| Crystal | Symmetry | Method | Result |
|---|---|---|---|
| RuO4 | C2/c | PET-OMAD-S+D3(BJ) (machine-learned potential) | unit-cell volume (Z = 4) 297.0 Å³ |
| Al$_{3}$GaPt$_{10}$Y$_{2}$ | Amm2, #38 | DFT (PBEsol) | unit-cell volume 497.8 Å³; number of atoms in the cell 32 |
| Ru$_{3}$Sn$_{7}$ | Im$\bar{3}$m, #229 | PBE0 | unit-cell volume 814.8 Å³; number of formula units Z 4 |
| chalcopyrite CdSb$_{2}$Sn | - | r²SCAN+rVV10 | unit-cell volume 550.4 Å³; number of formula units Z 4 |
| Bi$_{4}$Sn$_{3}$Te$_{4}$ | R$\bar{3}$m, #166 | r²SCAN+rVV10 | unit-cell volume (hexagonal axes, 33 atoms) 1089 Å³ |
| S$_{4}$Si$_{3}$SnTe$_{4}$ | P1, #1 | rVV10 | unit-cell volume (12 atoms) 363.8 Å³ |
| AgTiI5 | I-4 | r²SCAN+rVV10 | unit-cell volume (Z = 2) 527.0 Å³; volume per atom 37.64 Å³ |
| NaNb$_{16}$O$_{32}$Sr$_{6}$ | Pmm2, #25 | r2SCAN meta-GGA | unit-cell volume 746.9 Å³; number of formula units Z 1 |
| Mo$_{16}$O$_{87}$SeV$_{16}$ | Cm, #8 | r²SCAN+rVV10 | unit-cell volume (240 atoms) 3271 Å³ |
| barium diselenite | P2$_{1}$/c, #14 | r2SCAN meta-GGA | unit-cell volume 526.1 Å³; number of formula units Z 4; volume per atom 16.44 Å³ |
| cubic perovskite barium zirconate | - | PET-OMATPES (a learned potential that was trained on r²SCAN), at its own relaxed structure and not DFT's | unit-cell volume (5 atoms) 74.30 Å³ |
| MoTa$_{4}$ | R$\bar{3}$m, #166 | HSE06 hybrid DFT | unit-cell volume (hexagonal axes) 262.0 Å³; number of formula units Z 3 |